Calculated properties

BiAuCl$_4$ in No. 91 by r²SCAN → net moment per formula unit 0.00 μB
olivine LiMnPO$_4$ by HSE06+D3 (remark: D3 may have made this false; in its own antiferromagnetic order) → net magnetic moment 0.00 μB/formula unit
MoPtS$_2$Te$_2$ in No. 156 by rVV10 (remark: another spin order may be lower) → magnetic moment 2.30 μB per formula unit
NbV2Cl6 in P-31c by r²SCAN+U+rVV10 → magnetic moment 0.00 μB per formula unit
HfMnB4 in Pbam by r²SCAN → total spin moment 0.00 μB per formula unit
Pd$_2$NiAl in No. 139 by r²SCAN → net moment per formula unit 0.00 μB
trigonal Li$_2$ZrF$_6$ by r²SCAN+rVV10 → net moment per formula unit 0.00 μB
NiCu$_3$Al in No. 8 by r²SCAN → net magnetic moment 0.37 μB/formula unit
CrThTe3 in Pnma by r²SCAN → magnetic moment per formula unit 4.0 μB
Fe$_4$Ti$_2$O$_9$ in No. 9 by r²SCAN+U → net moment per formula unit 0.00 μB
Eu$_5$Re$_3$Zn$_2$ in No. 199 by PBE+U (remark: another spin order may be lower) → total magnetic moment per formula unit 30.55 μB
NiSn(BO$_3$)$_2$ in No. 148 by r²SCAN+U (remark: the magnetic order is undecided) → net magnetic moment 2.0 μB/formula unit
K2AgAuO4 in Amm2 by r²SCAN → net magnetic moment 0.00 μB per formula unit
Co3Ru2 in P4/mmm by vdW-DF-cx (remark: another spin order may be lower) → magnetic moment per formula unit 2.78 μB
monoclinic Sc2FeZnB (scandium iron zinc boride) in C2/m, No. 12 by GAM (remark: another spin order may be lower) → total magnetic moment 0.88 μB per formula unit
Cu5RuO4 in P-1 by r²SCAN → total magnetic moment 0.28 μB per formula unit